With r2SCAN, we obtain for SrGa2O4 (I-42d) a linear pressure coefficient of Eg of 44.8 meV/GPa, a calculated band-gap deformation potential dE_g/d ln V of -4.59 eV, a calculated hydrostatic deformation potential of the lowest direct gap (dE/d ln V) of -4.11 eV and a bulk modulus (K) of 102 GPa.
With r2SCAN, we obtain for monoclinic BaNb2N4 (Cc) an avg. on-site spring constant k of Ba of 78 N/m, an avg. on-site spring constant k of Nb of 542 N/m and an avg. on-site spring constant k of N of 241 N/m.
With HSE06, we obtain for tetragonal Ba9Ge4O (I4/m) (+0.5% [001] uniaxial strain) a calculated band gap Eg of 0.4 eV.
Calculations on trigonal Ba3CaOs2O9 (P-3m1) with r2SCAN yield a valence-band hole effective mass within the ab plane of 2.0 m0 and a hole effective mass along the c axis of 4.6 m0.
With rev-vdW-DF2, we obtain for hexagonal CdSnSSe (P6_3mc) a ΔHf of -0.3 eV per atom.
Calculations on monoclinic CaLaCrMoO6 (Pc) with r2SCAN+U yield an electron mass 11° off the ab-plane normal of 12 m0, an electron effective mass along [010] of 17 m0 and a me* at 11° from a of 19 m0.
With r2SCAN, we obtain for orthorhombic Y3Ag4Ge4 (Immm) a ΔHf of -0.6 eV per atom.
Calculations on monoclinic La3YP4 (P2/c) with r2SCAN+rVV10 yield a density of electronic states at εF of 0.028 per eV per atom.
With r2SCAN, we obtain for orthorhombic V2RhPt5 (Pbam) a ρ × λ (worst axis) of 12.7 ×10⁻¹⁶ Ω m² and a degree of transport spin polarisation of 11 %.
Calculations on monoclinic Y8NiAg2 (C2/m) with r2SCAN yield a total magnetic moment per atom of 0.0 μB per atom.
Calculations on monoclinic Cm2Cl3 (C2/m) with r2SCAN+rVV10 shifted to the HSE06 gap yield a refractive index along the b axis at 589 nm of 2.49, a refractive index at 589 nm for light polarized at 45° to a of 2.25 and a refractive index at 589 nm at 18° to the c axis of 2.55.
Experiment gives Ni3Si (β', cubic, Pm-3m) a formation enthalpy of -35.5 kcal/mol. With r2SCAN, we obtain for tetragonal Ni3Si (I-4) a ΔHf of -0.4 eV per atom.
Calculations on an Al(110) [Fm-3m]/CuI(110) [F-43m] junction with r2SCAN+rVV10 (remark: this method failed a lab check: work of separation) yield a work of separation W_sep of 0.835 J m⁻².
Calculations on titanium dissolved at low concentration in eta2-CuAl with r2SCAN (remark: it replaces Al) yield an E_sol at the solubility limit of 1.59 eV and a solute relaxation volume of 2.5 Å³ per solute atom.
Calculations on Vac_Co^0 in orthorhombic Rb2CoNi2S4 (Fmmm) (36-atom host supercell, chemical potentials taken from the elemental phases) with r2SCAN yield a formation enthalpy of 1.7 eV.
Calculations on monoclinic Si (P2_1/m) (pressure: 2 GPa) with r2SCAN yield a longest center-to-vertex distance in the Si coordination polyhedron of 2.378 Å and a ΔV/V0 of -2.149 %.
Calculations on Vac_In^0 (site 4 of 4) in tetragonal In9SnBi2 (P4/mmm) (24-atom simulation cell) with PBEsol yield a mean radial displacement of the defect's first coordination shell (positive outward) of -0.071 Å and a largest displacement of a host atom of 0.246 Å.
With vdW-DF3-opt2, we obtain for rhombohedral ZnHgTi2O6 (R3) an average electron effective mass of 1.23 m0.
Calculations on a DyH2(111) [Fm-3m]/ZnSe2(100) [Pa-3] junction with r2SCAN+rVV10 (remark: this method failed a lab check: work of separation) yield a work of separation W_sep of 2.70 J m⁻².
Calculations on cubic ScZrRh2 (Fm-3m) with SevenNet-l3i5 (machine-learned potential) yield a min. optical phonon freq. at Γ (imag. as negative) of 46.28 cm^-1.
Calculations on orthorhombic MnGaO3 (Pnma) with r2SCAN yield a bulk modulus K of 201 GPa.
Calculations on electrons in monoclinic Dy2O3 (C2/m) with HSE06 yield a peak relaxation-time-normalized power factor at room temperature of 4.0 ×10¹⁰ W/(m K² s), a peak relaxation-time-normalized power factor at 600 K of 11 ×10¹⁰ W/(m K² s) and a peak relaxation-time-normalized power factor at 900 K of 18 ×10¹⁰ W/(m K² s).
Calculations on trigonal Si5C5H2 (P-3m1) with HSE06 yield a calculated band gap Eg of 2.8 eV.
In the lab, SbTeI (phase not stated) shows an optical gap of 1.28 eV (in the basal plane, E perpendicular to c). With HSE06, we obtain for monoclinic SbTeI (C2/m) (structure from r2SCAN with the rVV10 vdW correction) a calculated band gap Eg of 1.2 eV.